Computed values

orthorhombic Ni$_3$Pd$_3$Sn$_2$ intermetallic [Pmmm, No. 47]; DFT (r2SCAN); lightness (L*): 85; CIELAB a*: -1; CIELAB b* (+ yellow, − blue): 7; C* (CIELAB color): 7
Mg2Rh3Bi [P-3m1]; DFT (r2SCAN); lightness (L*): 79; CIELAB a*: -3; CIELAB b* (+ yellow, − blue): 6; C* (CIELAB color): 6
orthorhombic Ba$_4$Cu$_3$In intermetallic [Pmm2, No. 25]; DFT (r2SCAN); lightness (L*): 78; CIELAB a*: 0.00; CIELAB b* (+ yellow, − blue): 15; C* (CIELAB color): 15
hexagonal CaNi$_2$B (calcium nickel boride) [P6$_2$22, No. 180]; DFT (r2SCAN); lightness (L*): 80; CIELAB a*: 1; CIELAB b* (+ yellow, − blue): 4; C* (CIELAB color): 4
TiCo2Pd [P4/mmm]; DFT (r2SCAN); lightness (L*): 84; CIELAB a*: -3; CIELAB b* (+ yellow, − blue): -2; C* (CIELAB color): 3
orthorhombic Y$_2$Zn$_5$Sn intermetallic [Cmcm, No. 63]; DFT (r2SCAN); lightness (L*): 77; CIELAB a*: 4; CIELAB b* (+ yellow, − blue): 1; C* (CIELAB color): 4
Ti4Fe5Zn [P4/mmm]; DFT (r2SCAN); lightness (L*): 75; CIELAB a*: 0.00; CIELAB b* (+ yellow, − blue): 0.00; C* (CIELAB color): 0.00
rhombohedral SrCa$_2$LaAu$_4$ intermetallic [R$\bar{3}$m, No. 166]; DFT (r2SCAN); lightness (L*): 82; CIELAB a*: -6; CIELAB b* (+ yellow, − blue): 53; C* (CIELAB color): 53
hexagonal CoIr$_3$ intermetallic [P$\bar{6}$m2, No. 187]; DFT (r2SCAN); lightness (L*): 87; CIELAB a*: 0.00; CIELAB b* (+ yellow, − blue): 2; C* (CIELAB color): 2
TiNiSb [F-43m]; DFT (r2SCAN); lightness (L*): 74; CIELAB a*: -2; CIELAB b* (+ yellow, − blue): -3; C* (CIELAB color): 4
orthorhombic Sr$_2$Zn$_5$Sn$_3$ intermetallic [Ibam, No. 72]; DFT (r2SCAN); lightness (L*): 80; CIELAB a*: -1; CIELAB b* (+ yellow, − blue): 0.00; C* (CIELAB color): 1
monoclinic Ba$_2$Au$_2$Ge (barium gold germanide) [C2/m, No. 12]; DFT (r2SCAN); lightness (L*): 75; CIELAB a*: -4; CIELAB b* (+ yellow, − blue): 15; C* (CIELAB color): 15
orthorhombic WNi$_2$Pt intermetallic [Pnma, No. 62]; DFT (r2SCAN); lightness (L*): 83; CIELAB a*: -1; CIELAB b* (+ yellow, − blue): 0.00; C* (CIELAB color): 1
tetragonal SrLaB$_{12}$ (strontium lanthanum boride) [P4/mmm, No. 123]; DFT (r2SCAN); lightness (L*): 57; CIELAB a*: -9; CIELAB b* (+ yellow, − blue): -7; C* (CIELAB color): 11
tetragonal Y$_5$RhPd$_4$ intermetallic [P4/mmm, No. 123]; DFT (r2SCAN); lightness (L*): 75; CIELAB a*: 3; CIELAB b* (+ yellow, − blue): 14; C* (CIELAB color): 15
trigonal Y$_3$Rh$_2$Ir intermetallic [P$\bar{3}$m1, No. 164]; DFT (r2SCAN); lightness (L*): 75; CIELAB a*: 5; CIELAB b* (+ yellow, − blue): 19; C* (CIELAB color): 20
orthorhombic La$_2$RuAg intermetallic [Amm2, No. 38]; DFT (r2SCAN); lightness (L*): 79; CIELAB a*: 0.00; CIELAB b* (+ yellow, − blue): 3; C* (CIELAB color): 3
hexagonal Y$_3$Cu$_2$In$_3$ intermetallic [P$\bar{6}$2m, No. 189]; DFT (r2SCAN); lightness (L*): 76; CIELAB a*: 5; CIELAB b* (+ yellow, − blue): 4; C* (CIELAB color): 7
tetragonal Ba$_3$Ir$_4$Si$_{16}$ (barium iridium silicide) [I4/mmm, No. 139]; DFT (r2SCAN); lightness (L*): 75; CIELAB a*: -1; CIELAB b* (+ yellow, − blue): 6; C* (CIELAB color): 6
rhombohedral Sr$_3$Pd$_8$Ag intermetallic [R3m, No. 160]; DFT (r2SCAN); lightness (L*): 78; CIELAB a*: 0.00; CIELAB b* (+ yellow, − blue): 5; C* (CIELAB color): 5
tetragonal Mg$_2$ZrZn$_3$ intermetallic [P4/mmm, No. 123]; DFT (r2SCAN); lightness (L*): 82; CIELAB a*: 1; CIELAB b* (+ yellow, − blue): -1; C* (CIELAB color): 1
L1₂-ordered Pd$_3$Ag; DFT (r2SCAN); lightness (L*): 84; CIELAB a*: 0.00; CIELAB b* (+ yellow, − blue): 3; C* (CIELAB color): 3
orthorhombic Sr$_3$Pd$_3$In$_8$ intermetallic [Immm, No. 71]; DFT (r2SCAN); lightness (L*): 81; CIELAB a*: 3; CIELAB b* (+ yellow, − blue): 0.00; C* (CIELAB color): 3
tetragonal Rh$_4$PdIn$_5$ intermetallic [P4/mmm, No. 123]; DFT (r2SCAN); lightness (L*): 73; CIELAB a*: 2; CIELAB b* (+ yellow, − blue): 4; C* (CIELAB color): 5
trigonal BaGaSn intermetallic [P3m1, No. 156]; DFT (r2SCAN); lightness (L*): 70; CIELAB a*: 11; CIELAB b* (+ yellow, − blue): -1; C* (CIELAB color): 11
orthorhombic HfNiIr intermetallic [Cmcm, No. 63]; DFT (r2SCAN); lightness (L*): 79; CIELAB a*: -1; CIELAB b* (+ yellow, − blue): 3; C* (CIELAB color): 4
orthorhombic Rh$_5$CuAl$_6$ intermetallic [Immm, No. 71]; DFT (r2SCAN); lightness (L*): 75; CIELAB a*: 4; CIELAB b* (+ yellow, − blue): 11; C* (CIELAB color): 12
tetragonal Ca$_2$Rh$_4$PtSb$_3$ (calcium rhodium platinum antimonide) [P$\bar{4}$m2, No. 115]; DFT (r2SCAN); lightness (L*): 77; CIELAB a*: 1; CIELAB b* (+ yellow, − blue): 3; C* (CIELAB color): 3
cubic V$_3$GaN (vanadium gallium nitride) [Pm$\bar{3}$m, No. 221]; DFT (r2SCAN); lightness (L*): 76; CIELAB a*: 0.00; CIELAB b* (+ yellow, − blue): -1; C* (CIELAB color): 1
tetragonal Zr$_6$InGa intermetallic [P4/mmm, No. 123]; DFT (r2SCAN); lightness (L*): 80; CIELAB a*: -1; CIELAB b* (+ yellow, − blue): 1; C* (CIELAB color): 2
trigonal EuCd$_2$As$_2$ (europium cadmium arsenide) [P$\bar{3}$m1, No. 164]; r2SCAN+rVV10; lightness (L*): 67; CIELAB a*: -1; CIELAB b* (+ yellow, − blue): -7; C* (CIELAB color): 7
LaNi6Ge4 [P-6m2]; DFT (r2SCAN); lightness (L*): 75; CIELAB a*: 4; CIELAB b* (+ yellow, − blue): 5; C* (CIELAB color): 6